DFT results

| formula | symmetry | method | result |
|---|---|---|---|
| Rb3LiTi7O16 | P1 | r2SCAN meta-GGA | me* along [110] 1.0 m0; me* along [1−10] 6.5 m0 |
| NaTl4In3Br8 | R-3m | r²SCAN+rVV10 | electron effective mass in the ab plane 0.30 m0; electron effective mass along c 0.29 m0 |
| Cs4Cu2BiAs | Amm2 | r²SCAN+rVV10 | electron effective mass along c 0.41 m0; a-axis electron effective mass 0.49 m0; conduction-band effective mass along b 0.57 m0 |
| FrAu3S2 | P-3m1 | r²SCAN+rVV10 | electron effective mass in the ab plane 0.33 m0; electron effective mass along c 0.39 m0 |
| K4NaF5 | R-3m | r2SCAN meta-GGA | electron effective mass in the ab plane 0.55 m0; electron effective mass along c 0.58 m0 |
| Y7Cu3Te12 | P1 | r²SCAN+rVV10 | electron m* at 7° relative to the a axis 0.37 m0; me* at 4° from the (010) plane normal 0.40 m0; electron effective mass along a direction 7° from the reciprocal axis c* 0.45 m0 |
| Rb2EuP2O7 | C2/c | r2SCAN meta-GGA | electron effective mass along a direction 20° from the reciprocal axis c* 0.46 m0; electron effective mass perpendicular to that direction 0.50 m0 |
| Ba3B2S6 | C2/m | r²SCAN+rVV10 | electron effective mass perpendicular to the ab plane 0.75 m0; a-axis electron effective mass 0.97 m0; conduction-band effective mass along b 1.2 m0 |
| LiAlF4 | P21/c | r2SCAN meta-GGA | conduction-band effective mass at 6° from the c axis 0.58 m0; conduction-band effective mass along b 0.62 m0; effective electron mass at 6° to the a* axis 0.66 m0 |
| Ba3AsP2 | P-62m | r²SCAN+rVV10 | electron effective mass in the ab plane 0.87 m0; electron effective mass along c 0.20 m0 |
| C12H9N2O5PV | P21/m | r²SCAN+rVV10 | me* at 16° from [10−1] 1.6 m0; me* at 15° from [101] 3.0 m0; conduction-band effective mass along b 3.7 m0 |
| Rb4La3CeO8 | R-3m | r²SCAN+U | electron effective mass in the ab plane 0.76 m0; electron effective mass along c 0.66 m0 |
| FrNd(SO4)2 | P-3 | r2SCAN meta-GGA | electron effective mass in the ab plane 1.6 m0; electron effective mass along c 3.2 m0 |
| LaGaSe2 | Pmc21 | r²SCAN+rVV10 | a-axis electron effective mass 0.37 m0; conduction-band effective mass along b 0.89 m0; electron effective mass along c 1.5 m0 |
| RbLa2CuSe4 | Cmcm | r²SCAN+rVV10 | a-axis electron effective mass 0.39 m0; conduction-band effective mass along b 0.95 m0; electron effective mass along c 2.3 m0 |
| CuCoV4O12 | P1 | r²SCAN+U | electron effective mass at 5° from the b axis 9.4 m0; electron m* at 9° relative to the a axis 20 m0 |